| Crystal | Symmetry | Functional | Electronic DOS at the Fermi energy [per eV per atom] |
|---|---|---|---|
| BaSrBi | F$\bar{4}$3m | r²SCAN+rVV10 | 0.55 |
| Ru$_3$AlSi$_2$ | P4/mmm | DFT (r2SCAN) | 0.23 |
| LaYMg$_6$ | R$\bar{3}$m | DFT (r2SCAN) | 0.47 |
| V12InAl3 | Pmmm | DFT (r2SCAN) | 0.86 |
| Er$_5$Ir$_4$Si$_{10}$ | P4/mbm | DFT (r2SCAN) | 0.35 |
| Rh$_2$In$_3$ | P$\bar{3}$m1 | DFT (r2SCAN) | 0.64 |
| La$_6$FeGa$_2$ | P$\bar{6}$2m | DFT (r2SCAN) | 0.68 |
| Co$_3$Rh$_2$Ir$_4$ | C2/m | DFT (r2SCAN) | 0.97 |
| BaRhGe | P4/nmm | r²SCAN+rVV10 | 0.43 |
| LaRhAs | P63/mmc | DFT (r2SCAN) | 0.97 |
| Ca$_3$Ag$_3$Zn | C2/m | DFT (r2SCAN) | 0.49 |
| Zr$_4$RhCu | Cmmm | DFT (r2SCAN) | 0.49 |
| PdPt$_3$In$_2$Te$_6$ | P$\bar{3}$m1 | r²SCAN+rVV10 | 0.34 |
| Sr$_6$P$_3$O | Cmc2$_1$ | r²SCAN+rVV10 | 0.23 |
| Sc$_6$ZnGa$_3$ | P2$_1$/m | DFT (r2SCAN) | 0.68 |
| Ta$_4$Ir$_5$ | I4/mmm | DFT (r2SCAN) | 0.61 |